Simulation summary

an optimally tuned hybrid (PBE-based) gives Cd2TeSe [I-42d] a tuned percentage of short-range HF exchange of 35.1 % and a spatial spread of the Wannier orbital on which the hybrid functional is tuned of 3.65 Å².